{"formula": "MgNbZn2", "sg": "Fm-3m", "xc": "TPSS", "volume [Å³ per atom]": 16.0}
{"formula": "ScNiRuGa", "sg": "F-43m", "xc": "r2SCAN", "mean Bader basin volume (Sc) [Å³]": 9.4, "mean Bader basin volume (Ni) [Å³]": 14.3, "mean Bader basin volume (Ru) [Å³]": 19.1, "mean Bader basin volume (Ga) [Å³]": 13.5}
{"formula": "RaBrF", "sg": "P4/nmm", "xc": "r²SCAN+rVV10", "electron mass (in the ab plane) [m_e]": 0.39, "electron mass (along c) [m_e]": 0.70}
{"formula": "ordered InSb0.25P0.75", "sg": "Pm-3m", "case": "at the lattice parameters of In4SbAs3", "xc": "r2SCAN", "mean distance to the nearest neighbour [Å]": 2.900, "mean distance from the P site to its 6 nearest neighbours [Å]": 2.900}
{"formula": "Ag3Cu5", "sg": "P2/m", "case": "+3% biaxial strain in the (001) plane", "xc": "EAM (force field)", "energy relative to the unstrained cell [meV/atom]": 1.489, "mean in-plane stress, positive in tension [GPa]": 0.430}
{"formula": "YPtGa2Al4", "sg": "P4/mmm", "xc": "r2SCAN", "reflectance (450 nm) [%]": 51, "reflectance (550 nm) [%]": 53, "reflectance (633 nm) [%]": 56, "reflectance (650 nm) [%]": 56}
{"formula": "Zr3Ni2Rh2As4", "sg": "Pm", "xc": "r2SCAN", "elastic constant (C11) [GPa]": 212, "elastic constant (C12) [GPa]": 107, "elastic constant (C13) [GPa]": 122, "elastic constant (C22) [GPa]": 217, "elastic constant (C23) [GPa]": 133, "elastic constant (C33) [GPa]": 217}
{"formula": "TmZnSn", "sg": "P63/mmc", "xc": "r2SCAN", "remark": "doubtful: the cells may be in different spin or electronic states, so their differences needn't come from the stated change", "density of states within about 0.2 eV of the Fermi level [states/eV per atom]": 2.034, "spin polarisation near the Fermi level [%]": -81.72, "largest spin moment on one atom [μB]": 1.413}